Crystal	Symmetry	Method	Heat of formation [eV per atom]
tetragonal LiBaIn	I4/mmm	r²SCAN	-0.43
tetragonal Mg2Zn3S4Se	I-4m2	GGA-PBEsol	-1.01
trigonal Sb3AlN3P	P3m1	GGA-PBEsol	0.17
CaMg2Te3	Immm	PET-OMAD-S (machine-learned potential)	-1.09
CsInTe2	C2/c	vdW-DF2	-0.79
tetragonal KTaMoO6	P4bm	r²SCAN+rVV10	-2.57
rhombohedral CaC2S2O6F6	R-3	r²SCAN+rVV10	-1.87
monoclinic VMoAu	C2/m	r²SCAN	-0.04